Compound & Symmetry & System & Theory & Result \\
\hline
TiMo2 & Fmmm & (001) surface, 6.6 Å film & PET-OMat-S (machine-learned potential) & surface energy γ 2.8 J m⁻² \\
Nb2MoCN2 & P-6m2 & - & r2SCAN meta-GGA & volume per atom 11 Å3/atom \\